DFT results

According to rVV10, Au2ClF3 (C2) has a conventional cell volume (12 atoms) of 213.8 Å³.
According to r2SCAN+U, Cu2CoScO5 (Pc, monoclinic) has a conventional cell volume (36 atoms) of 387.4 Å³.